According to DFT-PBEsol, TiW3 (No. 71) has a cell volume V (8 atoms) of 124.4 Å³ and a volume per atom of 15.55 Å³. According to DFT-PBEsol, MgHg3O4 (Cmmm) has a cell volume V (16 atoms) of 213.0 Å³. According to DFT-PBE, InAlSb2 (No. 156) has a cell volume V of 132.8 Å³ and a number of formula units Z of 1. At the PBE+D3(BJ) level, gold dioxide (No. 63) (remark: doubtful) shows a cell volume V of 167.0 Å³ and a number of atoms in the cell of 12.